DFT results

ZnIr$_2$Ga (space group #225) was studied in N12, where its volume of the unit cell (16 atoms) equals 217.3 Å³ and its volume per atom equals 13.58 Å³.